| crystal | space group | functional | E_hull [meV atom⁻¹] | E_coh [eV atom⁻¹] | total density of states (TDOS) at E_F [per eV per atom] | bare Sommerfeld coefficient [mJ/(mol K²)] | ρ [g/cm³] |
|---|---|---|---|---|---|---|---|
| GaZnMg₁₄ | P6̄m2 | r2SCAN | 36 | 1.78 | 0.36 | 13.6 | 2.32 |